Q: What does r2SCAN+rVV10 give for P-6m2 MoC(11-20) on P63/mmc MoSe2(0001)?
A: The shortest distance across is 2.65 Å and the interface dipole is -0.10 eV.